When Th₃YSi₈ in P4̄m2 is calculated with DFT-PBEsol, the net moment is 0.00 μB per formula unit.
We ran r²SCAN+rVV10 on Cd₂Ti₃B₄ in P3̄m1 and found that its magnetic moment is 0.00 μB per formula unit.
We ran r²SCAN+rVV10 on NaKSe in Pnma and found that its net magnetic moment per formula unit is 0.00 μB.
When WLi₂O₄-IV is calculated with DFT-r2SCAN, the magnetic moment is 0.00 μB per formula unit.
We ran HSE06+D3 on gamma′-GaSe in R-3m and found that its total spin moment is 0.00 μB per formula unit.
When Li4FeSiO6 in C2 is calculated with r²SCAN+U, the total magnetic moment is 0.00 μB/formula unit.
When AgCaAs in P6̄2m is calculated with DFT-r2SCAN, the net magnetic moment per formula unit is 0.00 μB.
We ran r²SCANh on SnAg₈As₇Se₁₆ in P1̄ and found that its net magnetic moment is 0.00 μB/formula unit.
We ran DFT-r2SCAN on Zr3NiO in Cmcm and found that its total spin moment is 0.00 μB per formula unit.
When Cu₂MgLa in P6₃/mmc is calculated with DFT-r2SCAN, the net moment per formula unit is 0.00 μB.
When K12Ir4O17 in Pmm2 is calculated with DFT-r2SCAN (remark: the magnetic order is undecided), the net magnetic moment is 4.00 μB per formula unit.
When EuF₃ in P6₃/m is calculated with DFT-r2SCAN, the total magnetic moment per formula unit is 6.0 μB.
We ran r²SCAN+U+rVV10 on Mn₂CuO₆ in P3̄1m and found that its total spin moment is 3.00 μB per formula unit.
When Co5Ga3 in Cmmm is calculated with DFT-PBEsol, the net magnetic moment is 3.85 μB per formula unit.
We ran DFT-r2SCAN on Ga₂Ti₂N in P6̄m2 and found that its magnetic moment per formula unit is 0.00 μB.
When AcMg2Pd2 in P4/nmm is calculated with DFT-r2SCAN, the net magnetic moment per formula unit is 0.00 μB.
When BaBiO3 in Pm-3m is calculated with DFT-PBE, the net moment per formula unit is 0.00 μB.
We ran AM05 on FePt2Pd6 in C2/m (remark: another spin order may be lower) and found that its total magnetic moment is 4.96 μB/formula unit.
When MgSc₃Si in P2₁/c is calculated with DFT-r2SCAN (remark: the magnetic order is undecided), the total spin moment per formula unit is 0.72 μB.
When CsW3S7 in C2 is calculated with r²SCAN+rVV10, the total magnetic moment is 0.00 μB/formula unit.
When FeCaF₆ in R3̄ is calculated with SOGGA11 (remark: another spin order may be lower), the total magnetic moment is 2.0 μB per formula unit.
When NbTlO₃ in P4mm is calculated with DFT-PBEsol, the total magnetic moment is 0.00 μB per formula unit.
We ran r²SCAN+rVV10 on Mn₅NiRh₄ in P3m1 (remark: another spin order may be lower) and found that its total spin moment per formula unit is 20.86 μB.
We ran DFT-r2SCAN on Al₂AgY₃ in P4/mmm and found that its magnetic moment per formula unit is 0.00 μB.
We ran DFT-r2SCAN on ZnCu₄S₃ in C2 and found that its magnetic moment per formula unit is 0.00 μB.
When Ba₄N₂HI in R3̄m is calculated with r²SCAN+rVV10, the magnetic moment per formula unit is 0.00 μB.
We ran DFT-r2SCAN on Al₃La₂I₁₂Br₃ in R32 and found that its total spin moment per formula unit is 0.00 μB.
When CrMgRbF₆ in P312 is calculated with DFT-HSE06 (remark: another spin order may be lower), the magnetic moment is 3.00 μB per formula unit.
When CaAl2S4 in R-3m is calculated with r²SCAN+rVV10, the total spin moment is 0.00 μB/formula unit.
We ran DFT-PBEsol on Co₂FeMn in P2/m (remark: another spin order may be lower) and found that its magnetic moment is 8.48 μB per formula unit.
When Pd₄Mn₂MgSb in P4/mmm is calculated with DFT-r2SCAN, the magnetic moment per formula unit is 0.00 μB.
When P₃NS₃ in R3 is calculated with r²SCAN+rVV10, the magnetic moment is 0.00 μB/formula unit.